| Formula | Space group | Theory | Result |
|---|---|---|---|
| Sb2S | P-3m1 | r2SCAN+rVV10 | DOS at the Fermi level 0.040 per eV per atom |
| Co₂In₅Sc₂Zr₂ | Pbam | DFT-r2SCAN | shear modulus G 42 GPa; Young's modulus (Y) 109 GPa |